Within r2SCAN, CuAl2AsSe2 [I-4m2] is found to have a highest polar longitudinal frequency of 408 cm-1.

ErMo(CN)8·4H2O [P4/nmm] was studied in r2SCAN+rVV10 shifted to the HSE06 gap, where its refractive index at long wavelengths equals 1.69, its electronic permittivity equals 2.85, its refractive index at 589 nm equals 1.75, its birefringence at long wavelengths equals 0.008, its birefringence at 589 nm equals 0.041 and its onset of direct absorption at 1 per μm equals 2.40 eV.

Within r2SCAN+U, MnPtCr2O8 [Cmmm] is found to have a permittivity at 633 nm (ε1) of 6.4 and a permittivity at 633 nm (ε2) of 2.1.

Within r2SCAN, NbRu2Zn [Fm-3m] is found to have a plasma frequency of 4.94 eV, a rms Fermi velocity of 4.02 ×10⁵ m/s and a resistivity times mean free path of 8.83 ×10⁻¹⁶ Ω m².

Fe4AlGe [C2/m] was studied in r2SCAN, where its depth of absorption at 30.4 nm by TDDFT equals 25.4 nm, its depth of absorption at 58.4 nm by TDDFT equals 12.4 nm, its reflectance at 30.4 nm by TDDFT equals 0.50 % and its reflectance at 58.4 nm by TDDFT equals 13.4 %.

Zr on Hf's site next to Zr on Hf's site in monoclinic HfO2 [P21/c] was studied in HSE06, where its binding energy (positive if they attract) (Fermi level at the host's own trapped hole's level) equals 0.00 eV, its binding energy (positive if they attract) (Fermi level at mid-gap) equals 0.00 eV, its binding energy (positive if they attract) (Fermi level at the conduction band's bottom) equals 0.00 eV and its binding energy (positive if they attract) (between neutral defects) equals 0.00 eV.

In2TeSe2 [Cc] was studied in DD-r2SCANH with spin-orbit coupling, where its excess of the least direct gap over the band gap by DD-r2SCANH equals 0.00 eV.

Co4AmO8 [C2/m] was studied in r2SCAN+U, where its volume equals 11 Å³/atom.